Crystal & Symmetry & System & Functional & Longest distance from Al to its first shell of neighbours [Å] & Strain normal to the (010) plane [%] \\
\hline
Ga₂AlP₃ & Cm & +2% equibiaxial strain in (010) & r2SCAN & 2.412 & -0.997 \\